* Hf3ScO (space group Pm-3m): Eliashberg theory (on r²SCAN's linear response, with PBEsol's spin-orbit correction) ξ_clean (r²SCAN, incl. spin-orbit coupling correction, if any) 70 nm, electron–phonon coupling constant times mean square phonon energy (r2SCAN, including any spin–orbit correction) 235 meV², r2SCAN logarithmically averaged phonon energy ħω_log, with the spin-orbit coupling correction if any 14.2 meV